Computed values

DFT-r2SCAN gives Zr2Cu3Zn4 [Fmmm] a mean net atomic charge of Zr from Bader analysis of 1.41 e, a mean net atomic charge of Cu from Bader analysis of -0.53 e and a mean net atomic charge of Zn from Bader analysis of -0.31 e. DFT-r2SCAN gives Hf6 P1 Si2 [P-62m] a mean net atomic charge of Hf from Bader analysis of 1.00 e, a mean net atomic charge of Si from Bader analysis of -1.94 e and a mean net atomic charge of P from Bader analysis of -2.13 e. r2SCAN+rVV10 predicts that MgGaBi2 [P4/mmm] has a mean net atomic charge of Mg from Bader analysis of 1.48 e, a mean net atomic charge of Ga from Bader analysis of -0.04 e and a mean net atomic charge of Bi from Bader analysis of -0.72 e. DFT-r2SCAN gives Sc6Ti7Ni16 [Fm-3m] a mean net atomic charge of Sc from Bader analysis of 1.49 e, a mean net atomic charge of Ti from Bader analysis of 1.24 e and a mean net atomic charge of Ni from Bader analysis of -1.08 e. DFT-r2SCAN gives InAl3N4 [Cm] a mean net atomic charge of In from Bader analysis of 1.54 e, a mean net atomic charge of Al from Bader analysis of 2.48 e and a mean net atomic charge of N from Bader analysis of -2.24 e. DFT-r2SCAN gives Na3Mn2NpSe6 [C2/m] a mean net atomic charge of Na from Bader analysis of 0.85 e, a mean net atomic charge of Mn from Bader analysis of 1.22 e, a mean net atomic charge of Np from Bader analysis of 1.90 e and a mean net atomic charge of Se from Bader analysis of -1.15 e. r2SCAN+rVV10 predicts that Br6 Hf1 Sn1 [P-31c] has a mean net atomic charge of Hf from Bader analysis of 2.30 e, a mean net atomic charge of Sn from Bader analysis of 1.22 e and a mean net atomic charge of Br from Bader analysis of -0.59 e. DFT-r2SCAN predicts that Sc2HfSe4 [Cmmm] has a mean net atomic charge of Sc from Bader analysis of 1.67 e, a mean net atomic charge of Hf from Bader analysis of 1.91 e and a mean net atomic charge of Se from Bader analysis of -1.31 e. DFT-r2SCAN gives Fe1 La4 [Fdd2] a mean net atomic charge of La from Bader analysis of 0.40 e and a mean net atomic charge of Fe from Bader analysis of -1.58 e. r2SCAN+rVV10 predicts that Ba3 In2 P4 [Pnnm] has a mean net atomic charge of Ba from Bader analysis of 1.35 e, a mean net atomic charge of In from Bader analysis of 0.78 e and a mean net atomic charge of P from Bader analysis of -1.40 e. r2SCAN+U+rVV10 predicts that Mn3In2Cl8 [C2/m] has a mean net atomic charge of Mn from Bader analysis of 1.46 e, a mean net atomic charge of In from Bader analysis of 0.82 e and a mean net atomic charge of Cl from Bader analysis of -0.75 e. DFT-r2SCAN gives Er1 Ge2 Ru2 [I4/mmm] a mean net atomic charge of Er from Bader analysis of 1.73 e, a mean net atomic charge of Ru from Bader analysis of -0.68 e and a mean net atomic charge of Ge from Bader analysis of -0.19 e. r2SCAN+U+rVV10 predicts that Fe2 I8 K1 [C2/m] has a mean net atomic charge of K from Bader analysis of 0.84 e, a mean net atomic charge of Fe from Bader analysis of 1.11 e and a mean net atomic charge of I from Bader analysis of -0.38 e. DFT-r2SCAN gives In2 O1 Y5 [Pnma] a mean net atomic charge of Y from Bader analysis of 1.22 e, a mean net atomic charge of In from Bader analysis of -2.27 e and a mean net atomic charge of O from Bader analysis of -1.57 e. DFT-r2SCAN predicts that Ba1 Ir1 Mg1 O6 [P312] has a mean net atomic charge of Ba from Bader analysis of 1.71 e, a mean net atomic charge of Mg from Bader analysis of 1.76 e, a mean net atomic charge of Ir from Bader analysis of 2.59 e and a mean net atomic charge of O from Bader analysis of -1.01 e. DFT-r2SCAN gives Ca4 O9 Ta2 [Pbcn] a mean net atomic charge of Ca from Bader analysis of 1.59 e, a mean net atomic charge of Ta from Bader analysis of 2.97 e and a mean net atomic charge of O from Bader analysis of -1.36 e. r2SCAN+rVV10 predicts that ordered Cs0.5Rb0.5YS2 [P-6m2] has a mean net atomic charge of Cs from Bader analysis of 0.78 e, a mean net atomic charge of Rb from Bader analysis of 0.80 e, a mean net atomic charge of Y from Bader analysis of 2.04 e and a mean net atomic charge of S from Bader analysis of -1.42 e. DFT-r2SCAN gives Al2 Ge1 H2 O6 [C2/c] a mean net atomic charge of Al from Bader analysis of 2.60 e, a mean net atomic charge of Ge from Bader analysis of 2.51 e, a mean net atomic charge of O from Bader analysis of -1.49 e and a mean net atomic charge of H from Bader analysis of 0.62 e. DFT-r2SCAN predicts that MgVPd14 [P4/mmm] has a mean net atomic charge of Mg from Bader analysis of 1.62 e, a mean net atomic charge of V from Bader analysis of 1.31 e and a mean net atomic charge of Pd from Bader analysis of -0.21 e. DFT-r2SCAN gives Bi1 H1 O5 S1 [P2_1/c] a mean net atomic charge of Bi from Bader analysis of 2.16 e, a mean net atomic charge of H from Bader analysis of 0.62 e, a mean net atomic charge of S from Bader analysis of 4.08 e and a mean net atomic charge of O from Bader analysis of -1.37 e. DFT-r2SCAN predicts that Pa3Pd2Si4 [C2/m] has a mean net atomic charge of Pa from Bader analysis of 1.66 e, a mean net atomic charge of Pd from Bader analysis of -1.29 e and a mean net atomic charge of Si from Bader analysis of -0.60 e. r2SCAN+U predicts that Cu2 Mn1 O4 [Fdd2] has a mean net atomic charge of Cu from Bader analysis of 1.20 e, a mean net atomic charge of Mn from Bader analysis of 1.81 e and a mean net atomic charge of O from Bader analysis of -1.05 e. DFT-r2SCAN predicts that MgPd4Pt2 [C2/m] has a mean net atomic charge of Mg from Bader analysis of 1.63 e, a mean net atomic charge of Pd from Bader analysis of -0.25 e and a mean net atomic charge of Pt from Bader analysis of -0.31 e. DFT-r2SCAN gives Al3 Nb12 Pt1 [Pmmm] a mean net atomic charge of Nb from Bader analysis of 0.23 e, a mean net atomic charge of Pt from Bader analysis of -2.07 e and a mean net atomic charge of Al from Bader analysis of -0.23 e.